| Compound | System | Method | Calculated band gap [eV] |
|---|---|---|---|
| SnZnS₂ | free-standing 2D crystal | r2SCAN meta-GGA | 1.06 |